## monoclinic I<sub>3</sub>PZn<sub>3</sub> (space group Pm, no. 6)
DFT-PBEsol results
cell volume (Z = 1): 202.6 Å³
volume per atom: 28.95 Å³

## monoclinic Ag<sub>2</sub>S<sub>3</sub>Te (space group C2/c, no. 15)
DFT-r2SCAN results
cell volume (24 atoms): 493.4 Å³

## HgZnS2 (space group P-6m2)
MACE-MPA-0 (machine-learned potential) results
volume of the unit cell: 93.89 Å³
number of formula units Z: 1
volume per atom: 23.47 Å³

## monoclinic As<sub>2</sub>Co<sub>2</sub>H<sub>2</sub>O<sub>10</sub>Pb (space group C2/m, no. 12)
PET-OMat-S (machine-learned potential) results
cell volume (Z = 2): 385.9 Å³

## tetragonal Bi<sub>2</sub>NTi<sub>4</sub> (space group I4/mmm, no. 139)
DFT-r2SCAN results
cell volume: 258.7 Å³
number of atoms in the cell: 14

## trigonal CGe<sub>3</sub>Sn<sub>2</sub> (space group P3m1, no. 156)
DFT-PBEsol results
unit-cell volume: 133.6 Å³
number of formula units Z: 1
volume per atom: 22.26 Å³

## orthorhombic NaNbO<sub>4</sub>Tl<sub>2</sub> (space group Pmn2<sub>1</sub>, no. 31)
DFT-HSE06 results
unit cell volume: 364.5 Å³
number of atoms in the cell: 16
volume per atom: 22.78 Å³

## Pt2NiAl (space group I4/mmm)
DFT-r2SCAN results
unit cell volume (Z = 2): 109.0 Å³

## tetragonal RhTa (space group P4/nmm, no. 129)
SCAN results
cell volume V: 63.19 Å³
number of formula units Z: 2
volume per atom: 15.80 Å³

## SnGeSb2TeSe4 (space group Cm)
DFT-r2SCAN results
cell volume V: 522.6 Å³
number of formula units Z: 2

## monoclinic Ag<sub>4</sub>Al<sub>3</sub>InTe<sub>8</sub> (space group C2, no. 5)
DFT-PBE results
unit cell volume (32 atoms): 1034 Å³
volume per atom: 32.31 Å³

## hexagonal AgAs<sub>2</sub>Ca<sub>2</sub>Cu (space group P-6m2, no. 187)
DFT-PBEsol results
unit cell volume: 123.4 Å³
number of formula units Z: 1